First-principles data

In3Te in R-3m was studied in DFT (r2SCAN), where its formation energy per atom equals -0.18 eV atom⁻¹.

Within DFT (r2SCAN), NiCu2Al3 in Cmmm is found to have a DOS at EF of 0.15 per eV per atom.

Within DFT (r2SCAN), Y4CoGa3 in Pmm2, No. 25 is found to have a Vzz(Co) of 4.39 ×10²¹ V/m², a quadrupole asymmetry parameter for cobalt of 0.04, a magnitude of e²qQ/h at the Co site of 44.6 MHz and a Co NQR frequency ν_NQR (highest line) of 9.55 MHz.

Within HSE06+BSE, C4H8N2O4 in C2/m (at 2 GPa) is found to have a lowest direct exciton binding energy of 2.605 eV and an optical gap (lowest bright exciton) of 3.715 eV.

AuZn2Sn in Cm, No. 8 was studied in DFT (r2SCAN), where its DOS at EF equals 0.32 per eV per atom.

RaAg4S3 in Cmcm was studied in DFT (r2SCAN), where its formation energy relative to the convex hull equals 19 meV/atom, its cohesive energy per atom equals 3.40 eV atom⁻¹, its ρ equals 6.88 g/cm^3 and its formation energy with SOC equals -0.669 eV atom⁻¹.

Nb4Rh5As5 in I-4 was studied in DFT (r2SCAN), where its Vzz(Nb) equals 1.21 ×10²¹ V/m², its quadrupole asymmetry parameter for niobium equals 0.52, its magnitude of e²qQ/h at the Nb site equals 9.35 MHz and its Nb NQR frequency ν_NQR (highest line) equals 1.52 MHz.

ZrVO4 in Cmmm, No. 65 was studied in r2SCAN+U, where its formation energy relative to the convex hull equals 100 meV/atom and its ρ equals 5.03 g/cm^3.

SrCu3Ge2 in C2/m, No. 12 was studied in vdW-DF3-opt2 (remark: doubtful: it includes the strain energy of another functional's geometry), where its formation energy per atom equals -0.28 eV atom⁻¹.

ordered Hf0.5Zr1.5CTe in P3m1, No. 156 was studied in DFT (r2SCAN), where its N(EF) with SOC equals 0.20 per eV per atom.

Within SevenNet-l3i5 (machine-learned potential), Ti2Si in I4/mcm, No. 140 (remark: without LO-TO splitting) is found to have a highest Γ-point phonon frequency of 430 cm⁻¹.

Within r2SCAN+rVV10 with HSE06 band edges, Ni on W's site in 2H-WSe2 in P63/mmc (remark: further charges may be stable) is found to have a zero-phonon line energy E_ZPL for capture of an electron by the defect with charge 0 of 0.85 eV, a structural relaxation energy after a defect of charge 0 captures an electron of 0.06 eV, a luminescence band maximum for radiative capture of an electron by the defect with charge 0 of 0.79 eV and a 300 K emission peak width (FWHM) for capture of a CBM electron by the 0 charge state of 0.13 eV.

Within r2SCAN+rVV10 with HSE06 band edges, F-43m InP(110) with an I4/mmm SrO2(001) overlayer is found to have a hole barrier from SrO2 into InP of -1.30 eV and an electron barrier from InP into SrO2 of 2.03 eV.

Sr4CrN4 in Pnma, No. 62 was studied in DFT (r2SCAN), where its conduction-band density-of-states effective mass equals 4.5 mₑ, its conduction-band effective DOS at room temperature equals 2.4e+20 cm⁻³, its energy separation to the next conduction band equals 0.00 eV, its hole effective mass equals 1.5 mₑ, its hole DOS mass mdh equals 3.4 mₑ and its Nv at room temperature equals 1.6e+20 cm⁻³.

Within DFT (r2SCAN), HfMnGe2 in Pbam is found to have a N(EF) with SOC of 0.38 per eV per atom.

Electrons as charge carriers in CuHg2AlS4 in I-4, No. 82 was studied in r2SCAN + SOC (remark: The undoped crystal's own electrons and holes change the coefficient by 10 μV/K or more up to 10¹⁸ per cm³ at 600 K and up to 10¹⁹ at 900 K, and the second set's often at heavier doping and lower temperature too. Those values hang on the gap, and on giving electrons and holes the same relaxation time. r2SCAN usually makes a gap too narrow. HSE06 gives these bands a gap of 1.33 eV), where its S (900 K, doping 1e+18 cm⁻³) equals -220 μV K⁻¹, its S (900 K, doping 1e+19 cm⁻³) equals -190 μV K⁻¹ and its S (900 K, doping 1e+20 cm⁻³) equals -79 μV K⁻¹.

A neutral Cd vacancy defect in CdNiC2O6 in R-3, No. 148 (simulation box of 40 atoms) was studied in DFT (PBEsol), where its M_tot per cell equals 6 Bohr magnetons and its highest spin moment of any atom equals 1.562 Bohr magnetons.

Within HSE06 + SOC, Tl2CdGeTe4 in I-42m, No. 121 is found to have a thermopower S (undoped, T = 300 K) of -138 μV K⁻¹, a thermopower S (undoped, T = 600 K) of -112 μV K⁻¹ and a thermopower S (undoped, T = 900 K) of -102 μV K⁻¹.

Within DFT (r2SCAN), Nd2W3O12 in C2/c, No. 15 is found to have an effective mass of holes at an angle of 4° to [101] of 4.8 mₑ, a hole mass along the b-axis of 5.3 mₑ and an effective mass of holes at an angle of 19° to [10−1] of 13 mₑ.

Within DFT (r2SCAN), La2SeSF2 in P4mm, No. 99 (remark: signs depend on the cell's orientation) is found to have a second-harmonic generation coefficient d31 of 2.29 pm/V and a second-harmonic generation coefficient d33 of -0.46 pm/V.

MgZn2-type YbOs2 was studied in DFT (r2SCAN), where its mean Yb Bader volume equals 13.8 Å3 and its mean Os Bader volume equals 19.3 Å3.

DyOsB2 in Pnma, No. 62 was studied in DFT (r2SCAN), where its Dy 5d orbital occupancy per atom equals 2.2, its centroid of the occupied Dy 5d PDOS (EF = 0) equals -3.13 eV, its Os 5d orbital occupancy per atom equals 6.8, its centroid of the occupied Os 5d PDOS (EF = 0) equals -3.18 eV, its B 2p orbital occupancy per atom equals 2.5 and its centroid of the occupied B 2p PDOS (EF = 0) equals -4.31 eV.

Within r2SCAN+U shifted to the HSE06 gap, CsBa2Ti2F11 in I-4m2, No. 119 is found to have a photon energy hν at the 1 per micron onset of direct absorption of 3.26 eV, a calculated absorption edge offset above Eg of 0.02 eV, a photon energy hν at the 10 per micron onset of direct absorption of 3.32 eV, an optical absorption coefficient for vertical transitions at a wavelength of 589 nm of 0.00 per μm and a photovoltaic efficiency limit of a 0.5 μm film from direct optical transitions of 1.1 %.

Within DFT (r2SCAN), a neutral U vacancy defect in UFe2B6 in Immm, No. 71 (μ_U at the U-rich limit) is found to have an unrelaxed defect formation energy of 3.77 eV and a ΔM_tot of 2.6 Bohr magnetons.

WAs2 in C2/m, No. 12 (+1.6% biaxial strain parallel to (001)) was studied in DFT (PBEsol), where its DOS near EF (about ±0.2 eV) equals 0.421 states/eV per atom, its E(ε) − E(0) equals 7.492 meV/atom and its mean in-plane normal stress in the tension-positive convention equals 4.421 GPa.

Within DFT (r2SCAN), ordered Ta0.5Nb0.5C in R3m, No. 160 is found to have a bulk modulus of 315 GPa.

Within DFT (r2SCAN), YSc2AuO in P4/mmm, No. 123 is found to have a N(EF) with SOC of 0.69 per eV per atom.

Within DFT (r2SCAN), La2Co2Ge2C in C2/m, No. 12 is found to have a d ln M/d ln V of 2.90 and a bulk modulus of elasticity of 87.2 GPa.

BaSrCd2O2S2 in P3m1 was studied in MACE-MPA-0 (machine-learned potential) (remark: without LO-TO splitting), where its highest Γ-point phonon frequency equals 505 cm⁻¹.

K2PbCl4F2 in C2/m, No. 12 was studied in r2SCAN+rVV10, where its Vzz(K) equals -1.74 ×10²¹ V/m², its quadrupole asymmetry parameter for potassium equals 0.20, its magnitude of e²qQ/h at the K site equals 2.54 MHz, its K NQR frequency ν_NQR (highest line) equals 1.28 MHz, its Vzz(Pb) equals -4.98 ×10²¹ V/m² and its quadrupole asymmetry parameter for lead equals 0.55.

CsSiB3O7 in Pna21, No. 33 was studied in DFT (r2SCAN), where its maximum e33 over all directions equals 0.12 C/m², its max. longitudinal piezo coefficient d equals 2.1 pC/N, its highest piezoelectric d constant for shear deformation equals 5.3 pC/N, its hydrostatic charge coefficient dh (absolute value) equals 0.2 pC/N, its maximum longitudinal g coefficient equals 44.9 mV m/N and its highest electromechanical coupling constant K² (thickness mode) equals 0.2 %.

Within DFT (r2SCAN), CsRb2AgF6 in P21/c, No. 14 is found to have a calculated min. direct gap of 1.48 eV.